First-principles data

tetragonal PdRhNi2AsP (space group P4mm) | PET-OMat-S (machine-learned potential) | unit cell volume: 78.93 Å³ | number of formula units Z: 1
URe2 (space group Cmcm) | r²SCAN | unit cell volume: 429.1 Å³ | number of formula units Z: 8
tetragonal Bi2ZnFeO6 (space group P4mm) | r2SCAN+U | cell volume V (Z = 1): 129.3 Å³
Mn2CoNi (space group P4/mmm) | MACE-MPA-0 (machine-learned potential) | volume of the unit cell (Z = 1): 49.07 Å³
cubic Ti6PtSn (space group Pm-3) | rSCAN | volume of the unit cell: 133.9 Å³ | number of formula units Z: 1
orthorhombic AlB2N3 (space group Imm2) | PET-OMAD-S (machine-learned potential) | unit cell volume (12 atoms): 87.05 Å³ | volume per atom: 7.254 Å³
Rb3W2Cl9 (space group R3m) | PBE | volume of the unit cell (hexagonal axes, 42 atoms): 1223 Å³
trigonal LiCaUBr6 (space group P-31c) | r2SCAN+U | volume of the unit cell (Z = 2): 569.5 Å³
hexagonal SeO3 (space group P6_322) | PBEsol | unit cell volume (8 atoms): 74.67 Å³ | volume per atom: 9.334 Å³
ThCoP (space group I41md) | r²SCAN | volume of the conventional unit cell (12 atoms): 216.2 Å³
rhombohedral Al4PAs3 (space group R3m) | PBE+D3 | volume of the conventional unit cell (hexagonal axes): 540.2 Å³ | number of formula units Z: 3
TiTa4NbC6 (space group P3m1) | rSCAN | unit cell volume: 131.6 Å³ | number of atoms in the cell: 12
body-centered cubic Li | WC | unit cell volume (2 atoms): 40.19 Å³
tetragonal TlInSe2 | r2SCAN+rVV10 | unit cell volume (16 atoms): 445.6 Å³
tetragonal BaAl2TiO6 (space group P4/mmm) | rigid-ion Morse (force field) | unit-cell volume: 107.4 Å³ | number of formula units Z: 1
cubic Sr3In (space group Fm-3m) | PBE | volume of the unit cell (Z = 4): 649.5 Å³ | volume per atom: 40.59 Å³
monoclinic C17H40N8O10 (space group C2) | r2SCAN+rVV10 | unit cell volume: 1212 Å³ | number of formula units Z: 2
tetragonal BeWO4 (space group I4_1/a) | r2SCAN+U | unit cell volume: 202.6 Å³ | number of atoms in the cell: 24 | volume per atom: 8.440 Å³
orthorhombic YSO (space group Cmce) | ωB97X | volume of the unit cell: 406.0 Å³ | number of formula units Z: 8 | volume per atom: 16.91 Å³
monoclinic ordered Hf0.5Zr0.5Se0.5S2.5 (space group Pm) | HSE06+D3 | unit cell volume (8 atoms): 159.7 Å³ | volume per atom: 19.96 Å³
La2Pd4GeSi3 (space group P-4m2) | r²SCAN | conventional cell volume (10 atoms): 186.6 Å³
NiAs-type TiSb (space group P63/mmc) | r2SCAN+rVV10 | unit cell volume: 87.24 Å³ | number of atoms in the cell: 4
orthorhombic Na2AgCl (space group Cmcm) | LDA (remark: doubtful: it relaxed to a cell whose proportions differ from the given one's by over 8%) | cell volume V: 354.0 Å³ | number of atoms in the cell: 16
AgCuV2O4 (space group P-6m2) | PET-OMat-S (machine-learned potential) (remark: doubtful: it relaxed to a cell whose proportions differ from the given one's by over 8%) | unit cell volume (Z = 1): 99.30 Å³ | volume per atom: 12.41 Å³
tetragonal BaCuPTe4 (space group I-4) | HSE06 | unit cell volume (Z = 2): 520.7 Å³
monoclinic IrSn3S (space group C2/c) | r²SCAN | cell volume V (Z = 8): 953.6 Å³
cubic Sr2RuH6 (space group Fm-3m) | PBEsol | cell volume (36 atoms): 425.2 Å³
face-centered cubic Ir | LDA (remark: doubtful) | volume of the unit cell: 55.02 Å³ | number of atoms in the cell: 4
Ge7Si5 (space group Pm) | PBEsol | unit cell volume: 258.4 Å³ | number of formula units Z: 1
LaPd2PtAuAg (space group Cm) | BEEF-vdW | volume of the unit cell (Z = 2): 238.1 Å³
tetragonal ReAl (space group P4/nmm) | r²SCAN | unit-cell volume (Z = 2): 56.32 Å³ | volume per atom: 14.08 Å³
hexagonal AuCl (space group P6_3mc) | PBEsol+U | volume of the unit cell: 86.26 Å³ | number of atoms in the cell: 4 | volume per atom: 21.57 Å³